Calculated properties

r2SCAN+U run on MnVF4 [Cmmm] finished: effective mass of holes in the c direction = 4.4 mₑ
r²SCAN run on AuSO₄ [C2/c] finished: effective hole mass along a direction tilted 3° from the normal to the b–c plane = 7.4 mₑ, hole effective mass along the b axis = 9.3 mₑ, effective hole mass along a direction tilted 3° from the c axis = 14 mₑ
r2SCAN+rVV10 run on C₈H₆ClI [P1] finished: m*h (∥ [111]) = 1.5 mₑ, mh at 18° to [100] = 8.7 mₑ, hole effective mass mh* at 23° from [010] = 15 mₑ
r2SCAN+rVV10 run on K2NaInP2 [Ibam] finished: a-axis hole mass mh,a = 0.68 mₑ, effective mass of holes in the c direction = 1.6 mₑ